{"formula": "4H-AgI", "case": "two-dimensional structure, 1 layer", "xc": "r2SCAN+D3(BJ)", "cleavage energy [J/m²]": 0.24}